DFT results

HSE06+SOC gives p-type transport in coesite (silicon(IV) oxide) a thermoelectric power at 600 K and a carrier density of 1e+18 cm⁻³ of 773 μV K⁻¹, a thermoelectric power at 600 K and a carrier density of 1e+19 cm⁻³ of 575 μV K⁻¹, a thermoelectric power at 600 K and a carrier density of 1e+20 cm⁻³ of 378 μV K⁻¹ and a thermoelectric power at 600 K and a carrier density of 1e+21 cm⁻³ of 191 μV K⁻¹.
HSE06+SOC gives conduction electrons in Bi8Te9 in R-3m a thermoelectric power at 600 K and a carrier density of 1e+18 cm⁻³ of -13 μV K⁻¹, a thermoelectric power at 600 K and a carrier density of 1e+19 cm⁻³ of -17 μV K⁻¹, a thermoelectric power at 600 K and a carrier density of 1e+20 cm⁻³ of -59 μV K⁻¹ and a thermoelectric power at 600 K and a carrier density of 1e+21 cm⁻³ of -47 μV K⁻¹.
r²SCAN+SOC predicts that electrons in Ca2NCl in R-3m has a thermoelectric power at 600 K and a carrier density of 1e+18 cm⁻³ of -629 μV K⁻¹, a thermoelectric power at 600 K and a carrier density of 1e+19 cm⁻³ of -431 μV K⁻¹, a thermoelectric power at 600 K and a carrier density of 1e+20 cm⁻³ of -238 μV K⁻¹ and a thermoelectric power at 600 K and a carrier density of 1e+21 cm⁻³ of -83 μV K⁻¹.
r²SCAN+SOC gives electrons in InOCl in Pmmn a thermoelectric power at 600 K and a carrier density of 1e+18 cm⁻³ of -450 μV K⁻¹, a thermoelectric power at 600 K and a carrier density of 1e+19 cm⁻³ of -257 μV K⁻¹ and a thermoelectric power at 600 K and a carrier density of 1e+20 cm⁻³ of -96 μV K⁻¹.
r²SCAN+SOC predicts that holes in Ag2In2TeS3 in C2 (remark: The undoped crystal's own electrons and holes change the coefficient by 10 μV/K or more up to 10¹⁹ per cm³ at 900 K, and the second set's often at heavier doping and lower temperature too. Those values hang on the gap, and on giving electrons and holes the same relaxation time. r2SCAN usually makes a gap too narrow. HSE06 gives these bands a gap of 1.29 eV) has a thermoelectric power at 600 K and a carrier density of 1e+18 cm⁻³ of 638 μV K⁻¹, a thermoelectric power at 600 K and a carrier density of 1e+19 cm⁻³ of 444 μV K⁻¹, a thermoelectric power at 600 K and a carrier density of 1e+20 cm⁻³ of 264 μV K⁻¹ and a thermoelectric power at 600 K and a carrier density of 1e+21 cm⁻³ of 131 μV K⁻¹.
r²SCAN+SOC predicts that p-type transport in orthorhombic silicon(IV) selenide in Ibam has a thermoelectric power at 600 K and a carrier density of 1e+18 cm⁻³ of 699 μV K⁻¹, a thermoelectric power at 600 K and a carrier density of 1e+19 cm⁻³ of 501 μV K⁻¹, a thermoelectric power at 600 K and a carrier density of 1e+20 cm⁻³ of 304 μV K⁻¹ and a thermoelectric power at 600 K and a carrier density of 1e+21 cm⁻³ of 121 μV K⁻¹.
r²SCAN+SOC predicts that conduction electrons in Zn2Sr2O2TeS in P3m1 (remark: The undoped crystal's own electrons and holes change the coefficient by 10 μV/K or more up to 10¹⁸ per cm³ at 900 K, and the second set's often at heavier doping and lower temperature too. Those values hang on the gap, and on giving electrons and holes the same relaxation time. r2SCAN usually makes a gap too narrow. HSE06 gives these bands a gap of 1.30 eV) has a thermoelectric power at 600 K and a carrier density of 1e+18 cm⁻³ of -446 μV K⁻¹, a thermoelectric power at 600 K and a carrier density of 1e+19 cm⁻³ of -254 μV K⁻¹ and a thermoelectric power at 600 K and a carrier density of 1e+20 cm⁻³ of -94 μV K⁻¹.
r²SCAN+SOC gives conduction electrons in calcium pyroniobate in Cmc2_1 a thermoelectric power at 600 K and a carrier density of 1e+18 cm⁻³ of -711 μV K⁻¹, a thermoelectric power at 600 K and a carrier density of 1e+19 cm⁻³ of -513 μV K⁻¹, a thermoelectric power at 600 K and a carrier density of 1e+20 cm⁻³ of -316 μV K⁻¹ and a thermoelectric power at 600 K and a carrier density of 1e+21 cm⁻³ of -128 μV K⁻¹.
HSE06+SOC predicts that conduction electrons in VNbBaO6 in P3 (remark: The electrons are so heavy that they may hop rather than move in bands, which the calculation assumes) has a thermoelectric power at 600 K and a carrier density of 1e+18 cm⁻³ of -853 μV K⁻¹, a thermoelectric power at 600 K and a carrier density of 1e+19 cm⁻³ of -654 μV K⁻¹, a thermoelectric power at 600 K and a carrier density of 1e+20 cm⁻³ of -456 μV K⁻¹ and a thermoelectric power at 600 K and a carrier density of 1e+21 cm⁻³ of -258 μV K⁻¹.
HSE06+SOC predicts that electrons in UH12C8O6 in P-1 (remark: The electrons are so heavy that they may hop rather than move in bands, which the calculation assumes) has a thermoelectric power at 600 K and a carrier density of 1e+18 cm⁻³ of -796 μV K⁻¹, a thermoelectric power at 600 K and a carrier density of 1e+19 cm⁻³ of -598 μV K⁻¹, a thermoelectric power at 600 K and a carrier density of 1e+20 cm⁻³ of -399 μV K⁻¹ and a thermoelectric power at 600 K and a carrier density of 1e+21 cm⁻³ of -195 μV K⁻¹.
r²SCAN+SOC gives p-type transport in HgCu2SiSeS3 in Cm (remark: The undoped crystal's own electrons and holes change the coefficient by 10 μV/K or more up to 10¹⁸ per cm³ at 600 K and up to 10¹⁹ at 900 K, and the second set's often at heavier doping and lower temperature too. Those values, of which some even have their sign reversed, hang on the gap, and on giving electrons and holes the same relaxation time. r2SCAN usually makes a gap too narrow. HSE06 gives these bands a gap of 1.39 eV) a thermoelectric power at 600 K and a carrier density of 1e+18 cm⁻³ of 597 μV K⁻¹, a thermoelectric power at 600 K and a carrier density of 1e+19 cm⁻³ of 539 μV K⁻¹, a thermoelectric power at 600 K and a carrier density of 1e+20 cm⁻³ of 347 μV K⁻¹ and a thermoelectric power at 600 K and a carrier density of 1e+21 cm⁻³ of 174 μV K⁻¹.
r²SCAN+SOC gives conduction electrons in BaZrAs2O8 in C2/m a thermoelectric power at 600 K and a carrier density of 1e+18 cm⁻³ of -632 μV K⁻¹, a thermoelectric power at 600 K and a carrier density of 1e+19 cm⁻³ of -433 μV K⁻¹, a thermoelectric power at 600 K and a carrier density of 1e+20 cm⁻³ of -235 μV K⁻¹ and a thermoelectric power at 600 K and a carrier density of 1e+21 cm⁻³ of -60 μV K⁻¹.
r²SCAN+SOC gives conduction electrons in t-barium tin tetrafluoride a thermoelectric power at 600 K and a carrier density of 1e+18 cm⁻³ of -630 μV K⁻¹, a thermoelectric power at 600 K and a carrier density of 1e+19 cm⁻³ of -432 μV K⁻¹, a thermoelectric power at 600 K and a carrier density of 1e+20 cm⁻³ of -234 μV K⁻¹ and a thermoelectric power at 600 K and a carrier density of 1e+21 cm⁻³ of -57 μV K⁻¹.
r²SCAN+SOC gives p-type transport in C8H8BF2LiN2O4 in P2_1/m (remark: The holes are so heavy that they may hop rather than move in bands, which the calculation assumes) a thermoelectric power at 600 K and a carrier density of 1e+18 cm⁻³ of 775 μV K⁻¹, a thermoelectric power at 600 K and a carrier density of 1e+19 cm⁻³ of 577 μV K⁻¹, a thermoelectric power at 600 K and a carrier density of 1e+20 cm⁻³ of 378 μV K⁻¹ and a thermoelectric power at 600 K and a carrier density of 1e+21 cm⁻³ of 170 μV K⁻¹.
r²SCAN+SOC predicts that holes in Al7BN8 in Cm has a thermoelectric power at 600 K and a carrier density of 1e+18 cm⁻³ of 699 μV K⁻¹, a thermoelectric power at 600 K and a carrier density of 1e+19 cm⁻³ of 502 μV K⁻¹, a thermoelectric power at 600 K and a carrier density of 1e+20 cm⁻³ of 310 μV K⁻¹ and a thermoelectric power at 600 K and a carrier density of 1e+21 cm⁻³ of 163 μV K⁻¹.
r²SCAN+SOC gives p-type transport in holmium oxysulfate in C2/c a thermoelectric power at 600 K and a carrier density of 1e+18 cm⁻³ of 831 μV K⁻¹, a thermoelectric power at 600 K and a carrier density of 1e+19 cm⁻³ of 633 μV K⁻¹, a thermoelectric power at 600 K and a carrier density of 1e+20 cm⁻³ of 434 μV K⁻¹ and a thermoelectric power at 600 K and a carrier density of 1e+21 cm⁻³ of 234 μV K⁻¹.
HSE06+SOC gives conduction electrons in tetragonal strontium hafnium oxide in I4/mcm a thermoelectric power at 600 K and a carrier density of 1e+18 cm⁻³ of -584 μV K⁻¹, a thermoelectric power at 600 K and a carrier density of 1e+19 cm⁻³ of -388 μV K⁻¹, a thermoelectric power at 600 K and a carrier density of 1e+20 cm⁻³ of -210 μV K⁻¹ and a thermoelectric power at 600 K and a carrier density of 1e+21 cm⁻³ of -80 μV K⁻¹.
HSE06+SOC gives holes in Zn4Si2O7(OH)2·H2O in Imm2 a thermoelectric power at 600 K and a carrier density of 1e+18 cm⁻³ of 814 μV K⁻¹, a thermoelectric power at 600 K and a carrier density of 1e+19 cm⁻³ of 616 μV K⁻¹, a thermoelectric power at 600 K and a carrier density of 1e+20 cm⁻³ of 417 μV K⁻¹ and a thermoelectric power at 600 K and a carrier density of 1e+21 cm⁻³ of 218 μV K⁻¹.
HSE06+SOC predicts that p-type transport in 27R-carborundum in R3m has a thermoelectric power at 600 K and a carrier density of 1e+18 cm⁻³ of 679 μV K⁻¹, a thermoelectric power at 600 K and a carrier density of 1e+19 cm⁻³ of 481 μV K⁻¹, a thermoelectric power at 600 K and a carrier density of 1e+20 cm⁻³ of 287 μV K⁻¹ and a thermoelectric power at 600 K and a carrier density of 1e+21 cm⁻³ of 121 μV K⁻¹.
r²SCAN+SOC gives conduction electrons in ErSeI in Pmmn a thermoelectric power at 600 K and a carrier density of 1e+18 cm⁻³ of -700 μV K⁻¹, a thermoelectric power at 600 K and a carrier density of 1e+19 cm⁻³ of -503 μV K⁻¹, a thermoelectric power at 600 K and a carrier density of 1e+20 cm⁻³ of -311 μV K⁻¹ and a thermoelectric power at 600 K and a carrier density of 1e+21 cm⁻³ of -143 μV K⁻¹.
r²SCAN+SOC predicts that holes in Sr5SnSe6 in C2/m has a thermoelectric power at 600 K and a carrier density of 1e+18 cm⁻³ of 739 μV K⁻¹, a thermoelectric power at 600 K and a carrier density of 1e+19 cm⁻³ of 540 μV K⁻¹, a thermoelectric power at 600 K and a carrier density of 1e+20 cm⁻³ of 342 μV K⁻¹ and a thermoelectric power at 600 K and a carrier density of 1e+21 cm⁻³ of 138 μV K⁻¹.
HSE06+SOC predicts that conduction electrons in MgAg2GeO4 in I-4 has a thermoelectric power at 600 K and a carrier density of 1e+18 cm⁻³ of -444 μV K⁻¹, a thermoelectric power at 600 K and a carrier density of 1e+19 cm⁻³ of -250 μV K⁻¹ and a thermoelectric power at 600 K and a carrier density of 1e+20 cm⁻³ of -92 μV K⁻¹.
r²SCAN+SOC predicts that conduction electrons in TaInBaO5 in C2/c has a thermoelectric power at 600 K and a carrier density of 1e+18 cm⁻³ of -493 μV K⁻¹, a thermoelectric power at 600 K and a carrier density of 1e+19 cm⁻³ of -298 μV K⁻¹ and a thermoelectric power at 600 K and a carrier density of 1e+20 cm⁻³ of -125 μV K⁻¹.
r²SCAN+SOC gives p-type transport in AgLaO2 in P6_3/mmc a thermoelectric power at 600 K and a carrier density of 1e+18 cm⁻³ of 842 μV K⁻¹, a thermoelectric power at 600 K and a carrier density of 1e+19 cm⁻³ of 644 μV K⁻¹, a thermoelectric power at 600 K and a carrier density of 1e+20 cm⁻³ of 446 μV K⁻¹ and a thermoelectric power at 600 K and a carrier density of 1e+21 cm⁻³ of 251 μV K⁻¹.